Computed values

crystal  symmetry  case  functional  result  observed
TiN(001) on W2B(101)  -  -  r2SCAN+rVV10  work of separation 2.81 J/m²; work of adhesion (at most twice the metal's surface energy) 2.81 J/m²; contact angle 55 degrees; spacing 2.09 Å  -
niobium copper silicide (Nb5Cu4Si4)  I4/m, tetragonal  neutral V(Cu), Cu-rich growth conditions  r2SCAN  unrelaxed formation energy 1.47 eV; change of net moment 0.0 μB  -
Y(TeO3)F  P21/m, monoclinic  -  r2SCAN shifted to the HSE06 gap  refractive index at 589 nm (nearly perpendicular to the bc plane) 1.69; refractive index at 589 nm (along b) 1.81; refractive index at 589 nm (at 5° from c) 1.88  -
Hf6CN5 (010)  Cmmm, orthorhombic  thickness t = 20.4 Å  r2SCAN  surface energy 1.49 J/m2  -
cubic NaClO3  -  -  PBEsol  energy of formation -0.76 eV/atom  formation enthalpy = -366.77 kJ/mol, or -0.76026 eV/atom (298 K)
fluoro-tremolite Ca2Mg5Si8O22F2  -  free carriers (electrons)  r2SCAN with spin–orbit coupling  highest power factor over relaxation time (300 K) 2.9 ×10¹⁰ W/(m K² s); highest power factor over relaxation time (600 K) 7.9 ×10¹⁰ W/(m K² s); highest power factor over relaxation time (900 K) 15 ×10¹⁰ W/(m K² s)  -
strontium nickel fluoride (SrNiF4)  Cmcm, orthorhombic  -  PBEsol  net moment 0.33 μB/atom  -
strontium platinum phosphide (SrPt8P2)  C2/m, monoclinic  -  r2SCAN  elastic constant (C46) -3.6 GPa  -
ordered CsCuTe0.75Se0.25  Cm, monoclinic  [100] axis strained uniaxially by -4.5%  r2SCAN  volume 40.3 Å³/atom  -
cobalt nickel indium antimonide (CoNi2InSb)  P-6m2, hexagonal  (11-20) surface plane, thickness t = 8.2 Å  SevenNet-0 (machine-learned potential)  surface energy 1.04 J/m2  -
ordered Ca0.25Sr0.75S  P4/mmm, tetragonal  -  PET-OMat-S (machine-learned potential)  lowest optical phonon at the zone centre (negative if imaginary) 63.21 cm⁻¹; mean lattice thermal conductivity at 300 K 7.006 W/(m K); lattice thermal conductivity across the c axis at 300 K 7.388 W/(m K); lattice thermal conductivity along the c axis at 300 K 6.242 W/(m K); mean lattice thermal conductivity at 300 K with a single isotope of each element 7.052 W/(m K)  -
MnV2Se2S2  C2/m, monoclinic  -  r2SCAN  rms displacement along one axis at 298 K (Mn) 0.105 Å; rms displacement along one axis at 298 K (V) 0.078 Å; rms displacement along one axis at 298 K (Se) 0.078 Å; rms displacement along one axis at 298 K (S) 0.080 Å  -